We ran PBE+D3(BJ) on Pt$_{2}$S$_{6}$Ti (No. 164) and found that its unit cell volume is 161.4 Å³ and its number of formula units Z is 1.

We ran r2SCAN meta-GGA on HfZrTiSiS8 (I-4) and found that its unit cell volume is 463.1 Å³, its number of atoms in the cell is 24 and its volume per atom is 19.30 Å³.

We ran MACE-MPA-0 (machine-learned potential) on PtTa$_{6}$W (No. 139) and found that its unit cell volume is 279.9 Å³, its number of formula units Z is 2 and its volume per atom is 17.49 Å³.

When Hf$_{3}$MnV$_{8}$ (No. 115) is calculated with GGA-PBEsol, the unit cell volume (12 atoms) is 179.8 Å³ and the volume per atom is 14.98 Å³.

When VCl2·2H2O (C2/m) is calculated with HSE06+D3, the unit cell volume is 218.9 Å³ and the number of atoms in the cell is 18.

We ran GGA-PBE on AlInS$_{3}$ (No. 161) and found that its unit cell volume (hexagonal axes) is 597.6 Å³, its number of atoms in the cell is 30 and its volume per atom is 19.92 Å³.

We ran r2SCAN meta-GGA on Na3In(PO4)2 (C2/m) and found that its unit cell volume (Z = 2) is 331.5 Å³.

When LiNO3 (R-3c, rhombohedral) is calculated with SevenNet-0 (machine-learned potential), the unit cell volume (hexagonal axes, Z = 6) is 302.0 Å³.

We ran r2SCAN meta-GGA on O$_{72}$SbW$_{5}$Y$_{36}$ (No. 2) and found that its unit cell volume is 1540 Å³ and its number of formula units Z is 1.

We ran r2SCAN+rVV10 on Ag$_{2}$CuSe$_{4}$Ta (No. 111) and found that its unit cell volume is 211.8 Å³ and its number of atoms in the cell is 8.

We ran r2SCAN meta-GGA on wurtzite ZnTe (P63mc) and found that its unit cell volume is 114.3 Å³ and its number of formula units Z is 2.

When Ca2PdSn(SO4)6 (R3) is calculated with r2SCANh, the unit cell volume (hexagonal axes, 102 atoms) is 1435 Å³.

We ran PET-OMat-S (machine-learned potential) on Ba2In2O5 (Ima2) and found that its unit cell volume is 638.2 Å³, its number of formula units Z is 4 and its volume per atom is 17.73 Å³.

We ran GGA-PBEsol on Ba$_{2}$CuPt (No. 160) and found that its unit cell volume (hexagonal axes) is 418.9 Å³ and its number of atoms in the cell is 12.

We ran r2SCAN meta-GGA on KLiP$_{2}$Zn$_{2}$ (No. 164) and found that its unit cell volume is 117.9 Å³, its number of formula units Z is 1 and its volume per atom is 19.65 Å³.

We ran r2SCAN+rVV10 on AsBrEu$_{2}$ (No. 166) and found that its unit cell volume (hexagonal axes) is 354.8 Å³, its number of formula units Z is 3 and its volume per atom is 29.57 Å³.

We ran GGA-PBEsol on F$_{5}$FrKMn (No. 47) and found that its unit cell volume is 156.2 Å³ and its number of formula units Z is 1.

We ran rev-vdW-DF2 on Y6C3Te2 (P-3m1) and found that its unit cell volume (11 atoms) is 245.2 Å³.

We ran r2SCAN+rVV10 on Cs$_{2}$F$_{6}$Zr (No. 225) and found that its unit cell volume (Z = 4) is 749.2 Å³ and its volume per atom is 20.81 Å³.

When HfO$_{6}$Pb$_{2}$Ti (No. 225) is calculated with GGA-PBE, the unit cell volume (40 atoms) is 531.5 Å³.

When NbSi$_{4}$TiZr$_{2}$ (No. 6) is calculated with r2SCAN meta-GGA, the unit cell volume (8 atoms) is 130.8 Å³ and the volume per atom is 16.35 Å³.

We ran r2SCAN+rVV10 on AlCu$_{2}$GaTe$_{4}$ (No. 121) and found that its unit cell volume is 431.4 Å³, its number of formula units Z is 2 and its volume per atom is 26.96 Å³.

When C$_{2}$Hf$_{4}$PSb (No. 187) is calculated with PET-OMat-S (machine-learned potential), the unit cell volume (Z = 1) is 130.7 Å³.

We ran rev-vdW-DF2 on I$_{6}$NbZr (No. 162) (remark: doubtful: the cells may be in different spin or electronic states, so their differences needn't come from the stated change) and found that its unit cell volume is 284.4 Å³, its number of formula units Z is 1 and its volume per atom is 35.55 Å³.

When MoMn5C3 (Cm) is calculated with GGA-PBEsol, the unit cell volume (Z = 2) is 177.3 Å³.

When Cu$_{3}$Li$_{2}$O$_{4}$ (No. 12) is calculated with r2SCAN+U, the unit cell volume (18 atoms) is 171.0 Å³.

We ran EAM (force field) on Cu$_{2}$Mg (No. 227) and found that its unit cell volume (Z = 8) is 365.0 Å³.

When Al$_{2}$BaSe$_{2}$Te$_{2}$ (No. 66) is calculated with PET-MAD-S 1.6 (machine-learned potential), the unit cell volume is 921.3 Å³ and the number of atoms in the cell is 28.

When Na$_{2}$O$_{3}$Te (No. 147) is calculated with MACE-MPA-0 (machine-learned potential), the unit cell volume (12 atoms) is 188.7 Å³.

We ran GGA-PBEsol on Se$_{4}$SnZn$_{2}$ (No. 111) and found that its unit cell volume is 173.5 Å³, its number of atoms in the cell is 7 and its volume per atom is 24.78 Å³.

We ran DFT-LDA on Se$_{3}$Zr (No. 11) and found that its unit cell volume (Z = 2) is 180.5 Å³.

We ran r2SCAN meta-GGA on AuTaZr$_{2}$ (No. 123) and found that its unit cell volume is 80.17 Å³ and its number of atoms in the cell is 4.